Simulation summary

Formula  Symmetry  Functional  Result
BaMg2(AsO4)2  R-3  r²SCAN  hole mass (in the ab plane) 3.2 m_e; hole mass (along c) 3.1 m_e
sodium europium molybdate  I-4  r²SCAN  hole mass (in the ab plane) 3.1 m_e; hole mass (along c) 11 m_e
ordered EuI1.5Br0.5  P3m1  r2SCAN+rVV10  hole mass (in the ab plane) 13 m_e
FeGa2S4  I-42m  r²SCAN  hole mass (in the ab plane) 9.1 m_e; hole mass (along c) 6.4 m_e
Y3Ge6N11  P4bm  r²SCAN  hole mass (in the ab plane) 4.0 m_e; hole mass (along c) 1.3 m_e
NaAg2SnF8  P2/m  r2SCAN+rVV10  hole mass (along b) 16 m_e
Ba2CuTeO6  I4/mmm  r²SCAN  hole mass (in the ab plane) 2.1 m_e; hole mass (along c) 1.1 m_e
Ca2ZnF6  P2_1/c  r²SCAN  hole mass (normal to the ab plane) 31 m_e
Tutton salt Tl2Mn(SO4)2·6H2O  -  r2SCAN+U+rVV10  hole mass (along a) 25 m_e
Zn3Co2Al4O12  C2/m  r2SCAN+U  hole mass (at 8° from the normal to the bc plane) 5.9 m_e; hole mass (at 8° from c) 15 m_e; hole mass (along b) 27 m_e
Sr3Te2Se  P-3m1  r2SCAN+rVV10  hole mass (in the ab plane) 0.58 m_e; hole mass (along c) 1.0 m_e
LaSb3Te6  P2_1/m  r2SCAN+rVV10  hole mass (at 5° from c) 0.39 m_e; hole mass (along b) 0.86 m_e; hole mass (at 5° from the normal to the bc plane) 2.8 m_e
RbPbPaS4  Imma  r2SCAN+rVV10  hole mass (along b) 0.49 m_e; hole mass (along c) 0.81 m_e; hole mass (along a) 0.88 m_e
MnCr2TiO6  R3  r2SCAN+U  hole mass (in the ab plane) 6.9 m_e; hole mass (along c) 2.1 m_e
Zn2MnSiO6  P2_1  r2SCAN+U  hole mass (along b) 3.6 m_e; hole mass (along c) 10 m_e
Cu2HfS3  P21/m  r2SCAN+rVV10  hole mass (along b) 0.41 m_e; hole mass (at 3° from c) 43 m_e
Ca4ZnFe3Si8O24  P2  r2SCAN+U  hole mass (along a) 5.9 m_e
layered perovskite praseodymium titanate  -  r²SCAN  hole mass (at 11° from the normal to the ab plane) 2.7 m_e; hole mass (at 11° from a) 3.4 m_e; hole mass (along b) 6.5 m_e
Ra2La2MnW2O12  R-3m  r2SCAN+U  hole mass (in the ab plane) 2.3 m_e
C15H20BrNO3  P2_1  r2SCAN+rVV10  hole mass (along b) 4.5 m_e; hole mass (at 13° from [101]) 25 m_e
NaHgAuSe2  Pccm  r2SCAN+rVV10  hole mass (along b) 0.35 m_e; hole mass (along a) 1.0 m_e; hole mass (along c) 20 m_e
C8H6BrNS2  P21  r2SCAN+rVV10  hole mass (along b) 2.0 m_e; hole mass (at 2° from c) 38 m_e
ordered Sr0.5Ca0.5Se  P6_3/mmc  r2SCAN+rVV10  hole mass (in the ab plane) 2.3 m_e; hole mass (along c) 0.22 m_e
Al2(B3O7)(OH)  Pnma  r²SCAN  hole mass (along a) 13 m_e; hole mass (along c) 14 m_e; hole mass (along b) 24 m_e
TlMgInCl6  P-31c  r2SCAN+rVV10  hole mass (in the ab plane) 1.4 m_e; hole mass (along c) 0.55 m_e
Cm2S3  Pnma  r²SCAN  hole mass (along c) 0.57 m_e; hole mass (along a) 1.2 m_e; hole mass (along b) 1.7 m_e
Pb2InI5  I4/mcm  r2SCAN+rVV10  hole mass (in the ab plane) 0.78 m_e; hole mass (along c) 1.0 m_e
Bi2Te2S  R3m  r2SCAN+rVV10  hole mass (in the ab plane) 0.50 m_e; hole mass (along c) 0.82 m_e
GdAgO2  P6_3/mmc  r²SCAN  hole mass (in the ab plane) 2.6 m_e; hole mass (along c) 7.0 m_e
nickel iodate  P2_1  r²SCAN  hole mass (at 4° from the normal to the bc plane) 14 m_e; hole mass (along b) 16 m_e; hole mass (at 4° from c) 46 m_e
InAsO4  Pnma  r²SCAN  hole mass (along c) 2.2 m_e; hole mass (along b) 3.4 m_e; hole mass (along a) 4.3 m_e
K2OsCdH6  P-3m1  r²SCAN  hole mass (in the ab plane) 27 m_e; hole mass (along c) 2.3 m_e